We ran r2SCAN on orthorhombic Li<sub>3</sub>CoNi<sub>5</sub>Ge<sub>3</sub> (No. 44) and found that its average bond length from Ni to its 8 closest atoms is 2.428 Å.